Calculated properties

At the r2SCAN+U level, RbVF4·2H2O (C2/c) (at 300 K) shows a median v_g (heat carriers) of 1.5 km s⁻¹.
According to r2SCAN, La2Rh4Zn3 (Cmce) has a ratio of absorption cross-section to particle volume for a small sphere suspended in water at wavelengths of 400 to 700 nm of 13 μm²/μm³ and a ratio of absorption cross-section to particle volume for a small sphere suspended in water at wavelengths of 700 to 1350 nm of 4.2 μm²/μm³.